Computed values

Within r2SCAN, orthorhombic Mn3N (Amm2) is found to have a bulk modulus of 102 GPa.

Within r2SCAN, the (11-26) face of rhombohedral MgHfO3 (magnesium hafnate) (R3c) is found to have a surface energy of 1.9 J m⁻².

Within r2SCAN, orthorhombic GaZrPt2 (Cmcm) is found to have a worst-axis resistivity scaling figure of merit ρ_0 × λ of 69.8 ×10⁻¹⁶ Ω m².

Within r2SCAN, cubic PtCeBa2O6 (Fm-3m) is found to have an E_hull of 0.0 meV atom⁻¹, a cohesive energy of the solid of 5.72 eV/atom, a crystallographic density D_x of 7.81 g/cc and a formation energy with SOC of -2.652 eV/atom.

Within r²SCAN shifted to the HSE06 gap, hexagonal NaPuO5C (P6_3/mmc) is found to have an energy at which direct absorption first reaches 1 per micrometre of 5.52 eV, a theoretical absorption onset relative to the band gap of 0.98 eV, an energy at which direct absorption first reaches 10 per micrometre of 7.43 eV, an α_dir(589 nm) of 0.00 per μm and an ideal solar conversion efficiency of a 0.5 micron thick PV cell without phonon-assisted absorption of 0.0 %.

orthorhombic InGdBa2Se5 (Cmc2_1) was studied in r²SCAN+rVV10, where its rms atomic displacement of barium per Cartesian direction at 298 K equals 0.108 angstrom, its rms atomic displacement of gadolinium per Cartesian direction at 298 K equals 0.098 angstrom, its rms atomic displacement of indium per Cartesian direction at 298 K equals 0.117 angstrom and its rms atomic displacement of selenium per Cartesian direction at 298 K equals 0.107 angstrom.

Within r2SCAN, orthorhombic Pt5Ca2Si3 (Ibam) is found to have a DOS at the Fermi level (SOC included) of 0.50 per eV per atom and a cohesive energy with SOC of 5.37 eV/atom.

substitutional Al on the Si site at the GaP/Si(001) interface (1.69×10¹⁴ per cm²) was studied in HSE06, where its E(Si site, interior of Si) − E(main interface site) equals 1.12 eV and its relative energy when substituting for Si in the first Si atomic layer (main interface site = 0) equals 0.00 eV.

monoclinic WLiRbO4 (Cc) was studied in HSE06, where its theoretical smallest direct gap equals 6.49 eV, its theoretical E_g^SOC equals 6.46 eV and its theoretical smallest direct gap including spin–orbit coupling (SOC) equals 6.49 eV.

Sr3Y2Ge3O12 (Ia-3d) was studied in r²SCAN shifted to the HSE06 gap, where its energy at which direct absorption first reaches 10 per micrometre equals 7.20 eV, its α_dir(589 nm) equals 0.00 per μm and its ideal solar conversion efficiency of a 0.5 micron thick PV cell without phonon-assisted absorption equals 0.0 %.

Within r2SCAN, orthorhombic Ga4MgY (Immm) is found to have a shear modulus G of 50.5 GPa, a tensile modulus of 122 GPa, a Poisson's ratio (μ) of 0.21, a crystallographic density D_x of 5.68 g/cc, a bulk modulus under hydrostatic loading of 70.3 GPa and a universal anisotropic index of 0.15.

Within HSE06, the (100) surface of LaCo2P2 (P4/nmm) (4.0 Å film) is found to have a mean density of states in a window of roughly ±0.2 eV centred on E_F of 0.245 states/eV per atom, a spin polarisation in the vicinity of the Fermi level of -17.04 % and a largest local magnetic moment (spin contribution) of 1.919 μB.

Within r²SCAN+U+rVV10, MnTeF2 (R-3m) is found to have a current spin polarization of 0.0 %.

Within r2SCAN, the (101) tetragonal Ta5GeB2 surface (I4/mcm) (top layer Ta, then Ge) is found to have a work function Φ of 3.7 eV.

monoclinic TcNa2F7 (C2/c) was studied in HSE06, where its theoretical smallest direct gap equals 3.93 eV.

orthorhombic ZnSr (Cmcm) was studied in HSE06, where its mean density of states in a window of roughly ±0.2 eV centred on E_F equals 0.705 states/eV per atom and its average electron speed at the Fermi level equals 5.082 10⁵ m/s.

Within r2SCAN, rhombohedral Ga4Co (R-3m) is found to have a bulk modulus of 78 GPa.

Within r2SCAN, orthorhombic SnPt2RhBa8 (Cmmm) is found to have a main component V_zz of the EFG tensor at Rh of -3.19 ×10²¹ V/m², a (V_xx − V_yy)/V_zz at the Rh site of 0.68, a main component V_zz of the EFG tensor at Sn of 14.6 ×10²¹ V/m² and a (V_xx − V_yy)/V_zz at the Sn site of 0.98.

Within r2SCAN, tetragonal Cu5PtNi2 (I4/mmm) is found to have an interband part of Im ε(ω) at a photon energy of 0.5 eV of 114, an interband part of Im ε(ω) at a photon energy of 0.75 eV of 58, an interband part of Im ε(ω) at a photon energy of 1 eV of 35, an interband part of Im ε(ω) at a photon energy of 1.25 eV of 30, an interband part of Im ε(ω) at a photon energy of 1.5 eV of 26 and an interband part of Im ε(ω) at a photon energy of 2 eV of 17.

orthorhombic Pd3B(010)/monoclinic ScAl3N4(010) [wurtzite (11-20)] was studied in r²SCAN+rVV10, where its shortest distance across the interface equals 2.10 angstrom and its interfacial dipole energy equals 0.65 eV.

Within HSE06, K substituting for Cs in orthorhombic CsOH (cesium hydroxide) (Pnma) is found to have an acceptor ionization energy (-/0) of 5.16 eV and a trap depth E_c − E_t (-/0) of 0.26 eV.

As vacancy in CaMg(AsO4)F (C2/c) was studied in HSE06 (remark: further charges may be stable), where its trap level E_t − E_v (3-/-) equals 4.27 eV, its trap depth E_c − E_t (3-/-) equals 2.05 eV, its trap level E_t − E_v (5-/3-) equals 5.53 eV and its trap depth E_c − E_t (5-/3-) equals 0.78 eV.

Within the study of a defect in DD-RSH-CAM (on r²SCAN's structures), N substituting for O in monoclinic AgInW2O8 (silver indium tungstate) (P2/c) is found to have a donor level below the CBM (DD-RSH-CAM) of 3.07 eV and a defect acceptor ionization energy E_A − E_V from DD-RSH-CAM of 1.64 eV.

HfRu on top of GaAs(001) was studied in r2SCAN, where its interface energy equals 1.11 J m⁻².